Simulation summary

Compound & Space group & Functional & Result \\
\hline
triclinic NbCuO$_{3}$F & P$\bar{1}$ & r²SCANh & total magnetic moment 0.00 μB/formula unit \\
Ag2 Be1 Ge1 S4 & Pmn2$_1$, orthorhombic & HSE06 & total magnetic moment per formula unit 0.00 μB \\